* Cs2 H4 Pt1 (P4_2/mnm): r2SCAN meta-GGA rigidity modulus 5.1 GPa, Young's modulus of elasticity 13.6 GPa, negative ratio of transverse to axial strain 0.33, crystal density 4.58 g/cm3, bulk modulus (K) 13.6 GPa, Ranganathan–Ostoja-Starzewski anisotropy index 0.29
* Hg1 Se3 Zn2 (Cc): r2SCAN meta-GGA rigidity modulus 23 GPa, Young's modulus of elasticity 62 GPa
* Hf1 O6 Sr2 Ti1 (Fm-3m): r2SCAN meta-GGA rigidity modulus 110 GPa, Young's modulus of elasticity 275 GPa, negative ratio of transverse to axial strain 0.25, crystal density 6.41 g/cm3, bulk modulus (K) 182 GPa, Ranganathan–Ostoja-Starzewski anisotropy index 0.09
* NiPd2Pt2 (I4/mmm): r2SCAN meta-GGA rigidity modulus 82.9 GPa, Young's modulus of elasticity 221 GPa, negative ratio of transverse to axial strain 0.33, crystal density 15.4 g/cm3, bulk modulus (K) 219 GPa, Ranganathan–Ostoja-Starzewski anisotropy index 0.52
* C2 Ti1 Y1 (P6_3/mmc): r2SCAN meta-GGA rigidity modulus 126 GPa, Young's modulus of elasticity 305 GPa, negative ratio of transverse to axial strain 0.21, crystal density 5.17 g/cm3, bulk modulus (K) 178 GPa, Ranganathan–Ostoja-Starzewski anisotropy index 0.03
* Pd1 Sr2 Tl3 (Cm): r2SCAN meta-GGA rigidity modulus 18 GPa, Young's modulus of elasticity 47 GPa
* Bi1 Cs1 Ti2 W5 (P4/nmm): r²SCAN+rVV10 rigidity modulus 32 GPa, Young's modulus of elasticity 78 GPa
* Y2MgAu4Al3 (P-4m2): r2SCAN meta-GGA rigidity modulus 30.2 GPa, Young's modulus of elasticity 82.3 GPa, negative ratio of transverse to axial strain 0.36, crystal density 8.90 g/cm3, bulk modulus (K) 101 GPa, Ranganathan–Ostoja-Starzewski anisotropy index 0.10